Computed values

Compound, Space group, Functional, Result
lutetium cobaltite perovskite, -, CHGNet 0.3.0 (machine-learned potential), cell volume 213.1 Å³; number of atoms in the cell 20; volume per atom 10.66 Å³
Os3NiSb3As5, Pm, PET-OMat-S (machine-learned potential), unit cell volume (Z = 1) 227.4 Å³